orthorhombic Sr2LiCuP2 [Pmm2, No. 25], 2/2 SL | DFT-r2SCAN | mean distance from Li to its 3 nearest neighbours: 2.442 Å